compound	space group	theory	remark	result
LiZn2V3O8	C2/c, no. 15	r2SCAN+U	-	computed minimum direct band gap 0.86 eV
SrCeTi2O6	I-42m, no. 121	r2SCAN+U	-	Ce local moment 0.92 Bohr magnetons; Ti local moment -0.36 Bohr magnetons
CaNi2SiP	I4mm, no. 107	r2SCAN	-	Ni quadrupolar coupling magnitude 4.17 MHz; maximum nickel nuclear quadrupole resonance (NQR) frequency 2.10 MHz; electric field gradient V_zz at Si 2.91 ×10²¹ V/m²; η_Q(Si) 0.00; electric field gradient V_zz at P 4.13 ×10²¹ V/m²; η_Q(P) 0.00
Fddd TiGe2(111) deposited on R-3m CuGaO2(01-12)	-	r2SCAN+rVV10	this method failed a lab check: work of separation	W_sep 0.62 J m⁻²